At the r²SCAN+rVV10 level, Cu6MnTaTe8 (P-4m2) shows an E_f of -0.2 eV/atom.